DFT results

compound  symmetry  functional  result
ScAlCO  P63mc  DFT-r2SCAN  unit cell volume (Z = 2) 92.64 Å³
tetragonal MgLaInSiO6  I-4  DFT-HSE06  unit cell volume 209.8 Å³; number of formula units Z 2
monoclinic Li2ThGeSe4  P2/m  DFT-r2SCAN  unit cell volume 189.7 Å³; number of formula units Z 1; volume per atom 23.71 Å³
rhombohedral Pd3Pb  R-3m  DFT (LDA)  unit cell volume (hexagonal axes, 12 atoms) 192.7 Å³
MgSn3  P63/mmc  DFT-r2SCAN  unit cell volume (8 atoms) 204.0 Å³
triclinic ScIn5GaAl5TeS17  P1  DFT-HSE06  unit cell volume 746.7 Å³; number of atoms in the cell 30
Y4Sb2TeSe  P2/m  r2SCAN+rVV10  unit cell volume 223.7 Å³; number of atoms in the cell 8
tetragonal GeBiInSe4  I-4m2  PET-MAD-S 1.6 (machine-learned potential)  unit cell volume 371.8 Å³; number of formula units Z 2
hexagonal Al5C3P  P63mc  PET-MAD-S 1.6 (machine-learned potential)  unit cell volume (18 atoms) 238.2 Å³
orthorhombic As2TeS2  Pnn2  r2SCAN+rVV10  unit cell volume 524.0 Å³; number of atoms in the cell 20
monoclinic K2ZnAt4O12·2H2O  C2  DFT-r2SCAN  unit cell volume 663.5 Å³; number of atoms in the cell 50
rhombohedral InSbTe3  R3m  PBE+D3(BJ)  unit cell volume (hexagonal axes, Z = 3) 461.9 Å³; volume per atom 30.79 Å³
trigonal WO3  P31m  DFT-HSE06  unit cell volume 180.6 Å³; number of atoms in the cell 12
tetragonal Ta3Ir2  P4/mmm  SOGGA11  unit cell volume (10 atoms) 167.5 Å³
Mg3ZnSe4  P-43m  DFT-r2SCAN  unit cell volume 202.5 Å³; number of formula units Z 1
tetragonal Cs2HgSiSe4  I-4  DFT (LDA)  unit cell volume 498.7 Å³; number of formula units Z 2
LiLaNiSn  F-43m  DFT-r2SCAN  unit cell volume 310.6 Å³; number of formula units Z 4
tetragonal ScNi4As2  P42/mnm  DFT-r2SCAN  unit cell volume (14 atoms) 184.0 Å³
monoclinic TiNb2C2  C2/c  DFT-PBEsol  unit cell volume 251.8 Å³; number of atoms in the cell 20
rhombohedral Tl2PbMnBr6  R-3  r2SCAN+U+rVV10  unit cell volume (hexagonal axes, 30 atoms) 989.4 Å³
triclinic Ag3Br5  P-1  r2SCAN+rVV10  unit cell volume 213.5 Å³; number of atoms in the cell 8
tetragonal SrCd(O2)2  I41/a  DFT-HSE06  unit cell volume (24 atoms) 325.0 Å³; volume per atom 13.54 Å³
tetragonal HoCo2B2  I4/mmm  DFT-r2SCAN  unit cell volume (Z = 2) 115.2 Å³
LuDyFe4  F-43m  PET-OMat-S (machine-learned potential)  unit cell volume (Z = 4) 372.3 Å³; volume per atom 15.51 Å³